Calculated properties

[PBEsol+DMFT] WRu2Zn (Fm-3m): Sommerfeld constant = 1.396 mJ/(mol K²)
[PBEsol+DMFT] TaVIr₆ (P6̄m2, no. 187): Sommerfeld constant = 7.072 mJ/(mol K²)
[r2SCAN, harmonic, at constant volume] NbAu (Pmmn, no. 59): harmonic heat capacity CV at 298 K (r2SCAN) = 48.0 J/(mol K)
[r2SCAN+rVV10] a-Ti₀.₄Nb₀.₁₁Bi₀.₀₈Te₀.₄₁O₂.₀₁₅ (remark: a learned potential made the glass): vibrational entropy at 300 K = 2.53 k_B per atom, zero-point energy per atom = 67.5 meV atom⁻¹
[DFT-r2SCAN] Ag₂FeF₆ (C2/m, no. 12): formation energy relative to the convex hull = 26 meV atom⁻¹, cohesive energy Ec = 3.59 eV/atom, DOS(EF) = 0.32 per eV per atom, bare Sommerfeld coefficient = 6.75 mJ/(mol K²), ρ = 5.26 g/cc
[PBEsol+DMFT] MoGeC2 (P3m1): Sommerfeld constant = 4.048 mJ/(mol K²)
[r2SCAN, quasi-harmonic to first order, at constant pressure, with the electrons' part, if any] Lu2Si2O7 (C2/m): heat capacity at constant pressure at 300 K (r2SCAN) = 188 J/(mol K)
[DFT-r2SCAN] Ba2Sr3In2 (C2/m): formation energy relative to the convex hull = 48 meV atom⁻¹, cohesive energy Ec = 2.38 eV/atom, DOS(EF) = 0.48 per eV per atom, bare Sommerfeld coefficient = 7.91 mJ/(mol K²), ρ = 4.07 g/cc
[PET-OMAD-S (machine-learned potential)] TiVC₂ (P6̄m2, no. 187): entropy at 298.15 K = 52.52 J/(mol K)
[DFT-r2SCAN] ScFe₆Ge₆ (Cmcm, no. 63): formation energy relative to the convex hull = 0.0 meV atom⁻¹, cohesive energy Ec = 4.46 eV/atom, DOS(EF) = 0.38 per eV per atom, bare Sommerfeld coefficient = 11.6 mJ/(mol K²), ρ = 7.53 g/cc
[DFT-r2SCAN] Mg₂CoIn (Cmcm, no. 63): formation energy relative to the convex hull = 153 meV atom⁻¹, cohesive energy Ec = 2.58 eV/atom, DOS(EF) = 0.43 per eV per atom, bare Sommerfeld coefficient = 4.08 mJ/(mol K²), ρ = 4.81 g/cc
[r2SCAN+rVV10] Cs₂AgAmI₆ (Fm3̄m, no. 225): formation energy relative to the convex hull = 19 meV atom⁻¹, cohesive energy Ec = 2.93 eV/atom, DOS(EF) = 0.32 per eV per atom, bare Sommerfeld coefficient = 7.5 mJ/(mol K²), ρ = 5.22 g/cc, energy of formation including the spin-orbit interaction = -1.318 eV/atom
[r2SCAN+rVV10] InSn₂Bi (R3m, no. 160): formation energy relative to the convex hull = 127 meV atom⁻¹, cohesive energy Ec = 2.92 eV/atom, DOS(EF) = 0.44 per eV per atom, bare Sommerfeld coefficient = 4.20 mJ/(mol K²), ρ = 7.67 g/cc, energy of formation including the spin-orbit interaction = 0.113 eV/atom
[r2SCAN+rVV10] CaYCuTe₃ (P2₁/m, no. 11): CV at 50 K = 69.6 J/(mol K), CV at 100 K = 117.6 J/(mol K), CV at 200 K = 140.4 J/(mol K), CV at 298 K = 145.2 J/(mol K), CV at 600 K = 148.8 J/(mol K), CV at 1000 K = 149.4 J/(mol K)
[DFT-r2SCAN] BaNi₂S₄ (P2₁/m, no. 11): 50 K vibrational entropy = 19.6 J/(mol K), 100 K vibrational entropy = 61.6 J/(mol K), 200 K vibrational entropy = 140.0 J/(mol K), 298 K vibrational entropy = 198.1 J/(mol K), 600 K vibrational entropy = 312.9 J/(mol K), 1000 K vibrational entropy = 400.4 J/(mol K)
[PBEsol+DMFT] titanium arsenide (TiAs) (P6₃/mmc, no. 194), +3% uniaxial strain along [11-20]: Sommerfeld constant = 2.604 mJ/(mol K²)
[r2SCAN+U] NiV₉O₁₅ (P1̄, no. 2): formation energy relative to the convex hull = 16 meV atom⁻¹, DOS(EF) = 0.21 per eV per atom, bare Sommerfeld coefficient = 12.2 mJ/(mol K²), ρ = 5.00 g/cc
[DFT-r2SCAN] IrBiSb (P21/c): formation energy relative to the convex hull = 73 meV atom⁻¹, cohesive energy Ec = 4.17 eV/atom, DOS(EF) = 0.14 per eV per atom, bare Sommerfeld coefficient = 0.99 mJ/(mol K²), ρ = 12.02 g/cc, energy of formation including the spin-orbit interaction = -0.144 eV/atom
[PBEsol+DMFT] Ta₂NbIn (P4/mmm, no. 123), on the lattice of Zr2NbIn: Sommerfeld constant = 5.732 mJ/(mol K²)
[PBEsol, harmonic, at constant volume] Mg₆ZrS₈ (Fm3̄m, no. 225): constant-volume heat capacity at 298 K (PBEsol, harmonic approximation) = 339 J/(mol K)
[r2SCAN+rVV10] a-Si₀.₅₅Ca₀.₃₇Ti₀.₀₈O₁.₆₃ (remark: a learned potential made the glass): vibrational entropy at 300 K = 2.02 k_B per atom, zero-point energy per atom = 87.9 meV atom⁻¹
[PBEsol+DMFT] CaRhCoP₂ (I4̄m2, no. 119): Sommerfeld constant = 11.570 mJ/(mol K²)
[DFT-r2SCAN] Ni₂GeSi (Pmc2₁, no. 26): formation energy relative to the convex hull = 47 meV atom⁻¹, cohesive energy Ec = 4.81 eV/atom, DOS(EF) = 0.27 per eV per atom, bare Sommerfeld coefficient = 2.52 mJ/(mol K²), ρ = 7.19 g/cc
[r2SCAN+rVV10] Li₂Sn(OH)₆·2H₂O (P2₁/c, no. 14): CV at 50 K = 27 J/(mol K), CV at 100 K = 86 J/(mol K), CV at 200 K = 187 J/(mol K), CV at 298 K = 256 J/(mol K), CV at 600 K = 365 J/(mol K), CV at 1000 K = 424 J/(mol K)